First-principles data

Compound, Space group, Theory, Volume [Å³/atom]
TiNbC2, #141, PET-OMAD-S (machine-learned potential), 10.5